Calculated properties

formula  space group  case  functional  result
Na5PaS5  C2/m, no. 12  at 300 K  DFT (r2SCAN)  κ_lat (a axis) 2.9 W/m·K; lattice thermal conductivity κ_l in the b direction 4.5 W/m·K; LTC along the c-axis 2.2 W/m·K
BaMn2Se3  Cmcm, no. 63  -  r²SCAN+rVV10  V_zz(Ba) -1.06 ×10²¹ V/m²; EFG asymmetry parameter η at the Ba site 0.44; absolute value of the nuclear quadrupole coupling constant of barium 6.05 MHz; frequency of the uppermost Ba NQR line 3.12 MHz